Calculated properties

formula, symmetry, functional, L*, CIELAB a*, yellowness (b*), CIELAB chroma C*
tetragonal La2Rh5ZnB2, No. 127, r2SCAN meta-GGA, 74, 2, 3, 4
cubic ScPdAuAl, No. 216, r2SCAN meta-GGA, 75, 12, 21, 24
tetragonal CoIr4Ga3, No. 139, r2SCAN meta-GGA, 75, 1, -1, 1
monoclinic Y3Ni4Al2, No. 12, r2SCAN meta-GGA, 80, 0.00, 5, 5
orthorhombic Ti5Ru6In, No. 71, r2SCAN meta-GGA, 81, -1, -1, 1
tetragonal ScZr2Sn, No. 123, r2SCAN meta-GGA, 75, 2, 0.00, 2
V3Cr2, I4/mmm, r2SCAN meta-GGA, 80, 0.00, 1, 1
monoclinic Y6GaSe5, No. 12, r2SCAN meta-GGA, 61, 2, 0.00, 2